Computed values

## Sn2S in #194
PBEsol results
lowest zone-center optical phonon frequency (negative if imaginary): 30.92 cm⁻¹

## CuInGeSe4 in #82
r2SCAN+rVV10 results
magnitude of CQ(In): 10.5 MHz
highest In NQR frequency: 1.75 MHz
electric field gradient Vzz at Ge: 0.79 ×10²¹ V/m²
Ge quadrupolar asymmetry parameter ηQ: 0.00
magnitude of CQ(Ge): 3.73 MHz
highest Ge NQR frequency: 0.621 MHz